Simulation summary

compound & space group & functional & result \\
\hline
chalcopyrite copper aluminum disulfide & - & r²SCAN & unit-cell volume (16 atoms) 293.2 Å³ \\
YCuAl & No. 189 & r²SCAN & volume of the conventional unit cell (9 atoms) 171.2 Å³; volume per atom 19.02 Å³ \\
YCu6Al5 & Fddd & r²SCAN & volume of the unit cell 1368 Å³; number of formula units Z 8 \\
thallium(III) chloride & No. 58 & r²SCAN+rVV10 & unit-cell volume (16 atoms) 420.2 Å³ \\
zinc silicon nitride & No. 156 & LDA & volume of the unit cell 40.85 Å³; number of atoms in the cell 4; volume per atom 10.21 Å³ \\
WMoRu2 & Pmmm & PBEsol & volume of the unit cell 57.80 Å³; number of atoms in the cell 4 \\
O'3-sodium nickel oxide & No. 12 & PBEsol & conventional cell volume 78.26 Å³; number of formula units Z 2 \\
V6CrSi & Pm-3 & r²SCAN & unit cell volume 103.3 Å³; number of formula units Z 1 \\
Y4HfTi2SnO14 & No. 12 & MACE-MPA-0 (machine-learned potential) & volume of the unit cell (Z = 2) 554.8 Å³ \\
BaGeAs2 & I-42d & r²SCAN & unit-cell volume 455.9 Å³; number of formula units Z 4 \\
SbGaSe2Te & No. 160 & PBE+D3(BJ) & unit cell volume (hexagonal axes, Z = 3) 384.3 Å³ \\
Ti2Zn3Rh3 & No. 69 & PET-OMAD-S (machine-learned potential) & unit cell volume 441.8 Å³; number of atoms in the cell 32; volume per atom 13.81 Å³ \\